DFT results

lanthanum cobalt silicide LaCo3Si2 (Imma)
functional: r2SCAN
volume of the conventional unit cell (Z = 4): 338.4 Å³

Cd4Ca4As3PCl4 (P-6m2)
functional: PBE
volume of the conventional unit cell (16 atoms): 463.2 Å³

rhombohedral Sb2Se3
functional: r2SCAN+D3(BJ)
volume of the conventional unit cell (hexagonal axes): 404.9 Å³
number of formula units Z: 3

yttrium copper oxide YCu2O4 (C2/c)
functional: r2SCAN
volume of the conventional unit cell: 303.5 Å³
number of atoms in the cell: 28

CrPt6Al intermetallic (P4/mmm)
functional: MACE-MPA-0 (machine-learned potential)
volume of the conventional unit cell (8 atoms): 120.7 Å³

BrClCu2 (P-4m2)
functional: PET-OMAD-S+D3(BJ) (machine-learned potential)
volume of the conventional unit cell: 77.52 Å³
number of formula units Z: 1
volume per atom: 19.38 Å³

thallium copper tin selenide Tl2Cu2SnSe4 (Fmm2)
functional: r2SCAN+rVV10
volume of the conventional unit cell: 871.9 Å³
number of atoms in the cell: 36

Cu4TiS4 (I-42m)
functional: PBEsol
volume of the conventional unit cell: 302.6 Å³
number of formula units Z: 2

AsCuGeTe (Pmn21)
functional: r2SCAN
volume of the conventional unit cell: 194.8 Å³
number of atoms in the cell: 8

Li2InAlSe4 (I-4)
functional: r2SCAN+rVV10
volume of the conventional unit cell: 389.6 Å³
number of formula units Z: 2
volume per atom: 24.35 Å³

Ti4RuPd intermetallic (P4/mmm)
functional: HSE06
volume of the conventional unit cell: 92.34 Å³
number of atoms in the cell: 6
volume per atom: 15.39 Å³

CuBe11Se12 (Fdd2)
functional: r2SCANh
volume of the conventional unit cell: 3794 Å³
number of atoms in the cell: 192
volume per atom: 19.76 Å³